Calculated properties

Formula, Symmetry, Theory, Remark, Result
Cu2NiPt, "R-3m, rhombohedral", DFT-PBEsol, -, "conventional cell volume (hexagonal axes, Z = 3) 147.5 Å³; volume per atom 12.29 Å³"
zinc-blende CdS, F-43m, r2SCANh, -, unit cell volume 202.4 Å³; number of formula units Z 4
ZnFe2Ti3Mg, "Cmmm, orthorhombic", DFT (r2SCAN), -, unit-cell volume 423.1 Å³; number of formula units Z 4
BiAsS3, "R3m, rhombohedral", HSE06+D3, -, conventional cell volume (hexagonal axes) 347.8 Å³; number of formula units Z 3; volume per atom 23.19 Å³
NbAl2SrO6, "R32, rhombohedral", DFT-PBEsol, -, "cell volume (hexagonal axes, 30 atoms) 304.7 Å³"
Hf3ScN2S2, "P3m1, trigonal", SevenNet-0 (machine-learned potential), -, volume of the unit cell 115.9 Å³; number of formula units Z 1
CuNiYLa, "Amm2, orthorhombic", r2SCAN+rVV10, -, volume of the unit cell (Z = 2) 175.7 Å³
PtSnO4, "Cmmm, orthorhombic", DFT-PBEsol, -, conventional cell volume (12 atoms) 138.1 Å³
NiCo3, "Pm-3m, cubic", DFT (r2SCAN), -, volume of the conventional unit cell (4 atoms) 42.80 Å³
Cd3SeTe2, P3m1, PET-MAD-S 1.6 (machine-learned potential), -, unit-cell volume 198.4 Å³; number of formula units Z 1
CuCo2Hf, "P4/mmm, tetragonal", BLYP, -, cell volume 54.44 Å³; number of formula units Z 1
CdZn4O5, Pca21, DFT (r2SCAN), -, conventional cell volume 502.4 Å³; number of formula units Z 4
W2InYN6, "P2_1/m, monoclinic", r2SCAN+rVV10, -, unit cell volume 539.2 Å³; number of atoms in the cell 40
ZrHf3O8, "I-42m, tetragonal", DFT (r2SCAN), -, conventional cell volume 264.7 Å³; number of formula units Z 2
LaAs2O4I, "P4/mmm, tetragonal", DFT (r2SCAN), -, unit-cell volume (Z = 1) 132.8 Å³; volume per atom 16.60 Å³
cesium metatantalate (CsTaO3), "R-3, rhombohedral", DFT (LDA), doubtful: it relaxed to a cell whose proportions differ from the given one's by over 8%, volume of the unit cell (hexagonal axes) 501.9 Å³; number of atoms in the cell 30; volume per atom 16.73 Å³
"cobalt(II,III) sulfide (Co3S4)", "Fd-3m, cubic", vdW-DF-cx, -, unit cell volume (56 atoms) 777.3 Å³
WC-type hafnium(III) nitride, -, DFT-PBE, -, conventional cell volume 23.92 Å³; number of atoms in the cell 2; volume per atom 11.96 Å³
Cs2HgPdCl6, I4/mmm, r2SCAN+rVV10, -, volume of the conventional unit cell (20 atoms) 577.8 Å³; volume per atom 28.89 Å³
MnFeC2O6, R-3, r2SCAN+rVV10, -, "unit cell volume (hexagonal axes, Z = 3) 293.6 Å³"
CsKNaP, P-3m1, hybrid DFT (HSE06), -, volume of the conventional unit cell 294.8 Å³; number of atoms in the cell 8
Si3B4O12, "R3, rhombohedral", DFT (r2SCAN), -, unit cell volume (hexagonal axes) 1505 Å³; number of atoms in the cell 57; volume per atom 26.41 Å³
dilithium tetraborate (Li2B4O7), "I4_1cd, tetragonal", "PET-OMat (a learned potential that was trained on PBE), at its own relaxed structure and not DFT's", -, conventional cell volume 996.3 Å³; number of formula units Z 8
Ga4P2NSb, "Cm, monoclinic", PET-OMat-S (machine-learned potential), -, unit-cell volume 327.7 Å³; number of atoms in the cell 16